Tl₂VF₄ in I4/mmm, under biaxial strain of -1% in the (110) plane by r²SCAN → lattice constant a 4.140 Å, lattice constant c 13.81 Å, density 7.516 g/cm³, mean distance to the nearest neighbour 2.263 Å, shortest distance from V to its first shell of neighbours 2.066 Å, longest distance from V to its first shell of neighbours 2.070 Å
AgDy₃GeS₇ in P6₃, Ag-site Sr by r²SCAN with HSE06 band edges → zero phonon line (hole capture at charge -1) 2.04 eV, relaxation energy (hole capture at charge -1) 0.44 eV, mean phonon energy (hole capture at charge -1) 29 meV, lower bound on the Huang Rhys factor (hole capture at charge -1) 15.3, classical barrier to nonradiative capture (hole capture at charge -1) 1.48 eV, emission peak if radiative (hole capture at charge -1) 1.61 eV
GaYI in P3̄m1 by r²SCAN+rVV10 → reflectance (450 nm) 34 %, reflectance (550 nm) 42 %, reflectance (633 nm) 46 %, reflectance (650 nm) 45 %
ZnPd₃Sr₃ in Cmcm, (100) face, ZnPd3Sr3 termination above ZnPd3Sr3 by r²SCAN → work function 2.81 eV
ZrTa2B6 in P6/mmm by r²SCAN → net magnetic moment 0.00 μB/atom
ordered K₀.₂Na₀.₈H in C2/m by r²SCAN → mean electron effective mass 0.60 m_e
CdCa₂I₆ in C2/m by r²SCAN+rVV10 → formation energy -1.46 eV/atom
Mo₂Na₅F₁₃ in C2/m by HSE06 → sizes of the largest moments within atomic spheres (Mo) 1.16 μB
AlFeCuO₄ in P2₁ by r²SCAN+U and HSE06 → highest polar longitudinal frequency 791 cm-1
Ru2CrGe in Fm-3m by r²SCAN → mean electron effective mass 2.20 m_e
Ga₃Rh₄Ca₂Ge in P4̄m2 by r²SCAN → plasma frequency 3.75 eV, rms Fermi velocity 5.08 ×10⁵ m/s, resistivity times mean free path 18.6 ×10⁻¹⁶ Ω m², lowest plasma frequency 2.87 eV, highest plasma frequency 4.12 eV, resistivity times mean free path along best axis 15.8 ×10⁻¹⁶ Ω m²
WV in R3̄m by HSE06 → formation energy 0.30 eV/atom